Simulation summary

When ZrGe2O6 (space group P4_2/mnm, #136) is calculated with r²SCAN, the magnetic moment per formula unit is 0.00 μB.
We ran N12-SX on CdMn2SnO6 (space group R3, #146) and found that its magnetic moment per formula unit is 8.0 μB.
We ran r²SCAN on ZrTiN2 (space group I4_1/amd, #141) and found that its magnetic moment per formula unit is 0.00 μB.
We ran r2SCAN+rVV10 on Rh7MoSe36Cl24 (space group P1, #1) (remark: the magnetic order is undecided) and found that its magnetic moment per formula unit is 3.00 μB.
When AgBi3 (space group R-3m, #166) is calculated with r2SCAN+rVV10, the magnetic moment per formula unit is 0.00 μB.
We ran HLE17 on ZrCrRh2 (space group Pmmm, #47) and found that its magnetic moment per formula unit is 0.00 μB.
We ran r2SCAN+rVV10 on KIn(SH)3 (space group R-3) and found that its magnetic moment per formula unit is 0.00 μB.
When MgNiBi (space group Pnma, #62) is calculated with r²SCAN, the magnetic moment per formula unit is 0.00 μB.
When Pb2FeTaO6 (space group Fm-3m, #225) is calculated with PBEsol (remark: not the ground state), the magnetic moment per formula unit is 4.94 μB.
We ran r²SCAN on Sc3Rh5B2 (space group P4/mbm, #127) and found that its magnetic moment per formula unit is 0.00 μB.
We ran r2SCAN+U on Ba2BiCoO5 (space group Pna21) and found that its magnetic moment per formula unit is 0.00 μB.
When FeB-type MnB (space group Pnma, #62) is calculated with r²SCAN, the magnetic moment per formula unit is 2.04 μB.
When InGeTe (space group R-3m, #166) is calculated with r²SCAN, the magnetic moment per formula unit is 0.00 μB.
When FePdTe4 (space group P2/m) is calculated with HSEsol (remark: other calculations of this phase find no net moment), the magnetic moment per formula unit is 1.17 μB.
We ran r2SCAN+rVV10 on K2MgUTe4 (space group P2/m, #10) and found that its magnetic moment per formula unit is 2.0 μB.
When Sc2CoPd (space group P4/mmm) is calculated with r²SCAN, the magnetic moment per formula unit is 0.74 μB.
When In2AsP (space group P-4m2, #115) is calculated with r²SCAN, the magnetic moment per formula unit is 0.00 μB.
When LiTiO2 (space group I4_1/amd, #141) is calculated with r²SCAN, the magnetic moment per formula unit is 0.00 μB.
When Fe7Ge4 (space group Cmcm, #63) is calculated with r²SCAN (remark: the magnetic order is undecided), the magnetic moment per formula unit is 12.5 μB.
When Hf3SnC2 (space group P6_3/mmc, #194) is calculated with r²SCAN, the magnetic moment per formula unit is 0.00 μB.
When Y2(CN2)3 (space group C2/m) is calculated with r²SCAN, the magnetic moment per formula unit is 0.00 μB.
We ran HSE06+D3 on Fe2CoGa (space group F-43m) and found that its magnetic moment per formula unit is 7.2 μB.
When C40 TaSi2 (space group P6422) is calculated with r2SCAN+rVV10, the magnetic moment per formula unit is 0.00 μB.
When CuFeS2 (space group I-42d) is calculated with RPBE (remark: in its own antiferromagnetic order), the magnetic moment per formula unit is 0.00 μB.